We ran r2SCAN on Rb<sub>2</sub>CdO<sub>2</sub> [No. 13] and found that its magnetic moment is 0.00 μB per formula unit.